DFT results

Task: estimate the DFT (LDA) result for Cu2CdGeS2Se2 (#42).
Answer: cell volume V 654.7 Å³ and number of formula units Z 4

Task: estimate the PET-OMat-S (machine-learned potential) result for Ga3PAsSb (#156).
Answer: cell volume V (6 atoms) 148.9 Å³ and volume per atom 24.81 Å³

Q: What does SevenNet-0 (machine-learned potential) give for Pb2SeTe (#26)?
A: The cell volume V is 275.2 Å³ and the number of atoms in the cell is 8.

Q: What does PET-OMAD-S (machine-learned potential) give for La4Bi3 (#220)?
A: The cell volume V is 929.1 Å³ and the number of atoms in the cell is 28.

Q: What does DFT-r2SCAN give for ScMn2Ga4 (#139)?
A: The cell volume V (14 atoms) is 218.0 Å³ and the volume per atom is 15.57 Å³.

Q: What does DFT-r2SCAN give for TaNb2W2 (I4/mmm)?
A: The cell volume V is 170.3 Å³, the number of formula units Z is 2 and the volume per atom is 17.03 Å³.

Q: What does DFT-r2SCAN give for kesterite Cu2CdSnSe4 (I-4)?
A: The cell volume V (Z = 2) is 393.4 Å³.

Q: What does DFT (LDA) give for PbAlGeH (P3m1)?
A: The cell volume V is 70.92 Å³, the number of atoms in the cell is 4 and the volume per atom is 17.73 Å³.

Q: What does DFT (LDA) give for TiTaMo2 (Fm-3m)?
A: The cell volume V is 246.7 Å³, the number of atoms in the cell is 16 and the volume per atom is 15.42 Å³.

Q: What does SevenNet-l3i5 (machine-learned potential) give for MgAlFe2Ni4C2 (#139)?
A: The cell volume V is 220.3 Å³ and the number of formula units Z is 2.

Q: What does DFT-PBEsol give for AlIn3AsSb3 (#8)?
A: The cell volume V (16 atoms) is 502.5 Å³.

Task: estimate the DFT-PBEsol result for rutile tin dioxide (#136).
Answer: cell volume V (6 atoms) 73.28 Å³ and volume per atom 12.21 Å³

Q: What does DFT-r2SCAN give for Mg2ZnCdPt2O8 (Imm2)?
A: The cell volume V (28 atoms) is 324.6 Å³ and the volume per atom is 11.59 Å³.

Task: estimate the optB86b-vdW result for CaYSeS (#160).
Answer: cell volume V (hexagonal axes, 12 atoms) 274.8 Å³

Task: estimate the HSEsol result for ReAg8 (#139).
Answer: cell volume V (18 atoms) 303.0 Å³

Task: estimate the PET-OMat-S (machine-learned potential) result for InGaSb2 (#156).
Answer: cell volume V 133.5 Å³, number of formula units Z 1 and volume per atom 33.36 Å³